Simulation summary

With PBE, we obtain for alpha-calcium pentafluoroaluminate a net magnetic moment of 0.00 μB/atom. Calculations on Cu4TiTe4 in No. 215 with HSE06 yield a net magnetic moment of 0.00 μB/atom. With r²SCAN+rVV10, we obtain for ScSiTe in No. 187 a net magnetic moment of 0.00 μB/atom. With r2SCAN, we obtain for Pd2PtAg in No. 166 a net magnetic moment of 0.18 μB/atom. With r²SCAN+rVV10, we obtain for Tl3VO4 (thallium(I) orthovanadate) in No. 44 a net magnetic moment of 0.00 μB/atom. Calculations on P4S3Br2 in No. 5 with r²SCAN+D4 yield a net magnetic moment of 0.00 μB/atom. Calculations on BaTaO2N (barium tantalum oxynitride) in No. 99 with r2SCAN yield a net magnetic moment of 0.00 μB/atom. With r²SCAN+rVV10, we obtain for SeO2 (selenium dioxide) in No. 62 a net magnetic moment of 0.00 μB/atom. With HSE06, we obtain for ZnInPS in Pmn21 a net magnetic moment of 0.00 μB/atom. With r2SCAN, we obtain for ordered Ba0.5Ca0.5Bi in No. 44 a net magnetic moment of 0.00 μB/atom. With r2SCAN, we obtain for Y3Ni2 in No. 12 a net magnetic moment of 0.07 μB/atom. With r2SCAN, we obtain for KInSiS4 in No. 82 a net magnetic moment of 0.00 μB/atom. With r2SCAN, we obtain for inverse Heusler Ti2CoGa a net magnetic moment of 0.50 μB/atom. With r2SCAN, we obtain for CaBiO2Br in Cmcm a net magnetic moment of 0.00 μB/atom. Calculations on ordered Cs0.5Na0.5 in No. 216 with PBE yield a net magnetic moment of 0.00 μB/atom. Calculations on PrPdP in No. 194 with r2SCAN (remark: 4f moments left out) yield a net magnetic moment of 0.00 μB/atom.